First-principles data

With HSE06 hybrid DFT, we obtain for BiAlTeO6 [P-31c, no. 163] a cell volume V (Z = 2) of 223.2 Å³.
With r2SCAN meta-GGA, we obtain for NaMnSb [P4/nmm, no. 129] a cell volume V of 148.2 Å³, a number of atoms in the cell of 6 and a volume per atom of 24.70 Å³.
Calculations on Ba3Fe8Ge2As6 [Amm2, no. 38] with r2SCAN meta-GGA yield a cell volume V (Z = 2) of 855.0 Å³.
With optB86b-vdW, we obtain for CsCu4S3 [P4/mmm, no. 123] a cell volume V (Z = 1) of 149.0 Å³.